With DFT-HSE06, we obtain for Y3RhPd2InSn2(010) (space group Amm2, orthorhombic) (13.3-Å-thick slab) (remark: doubtful: it includes the strain energy of another functional's geometry) a γ_surf of 1.31 J m-2.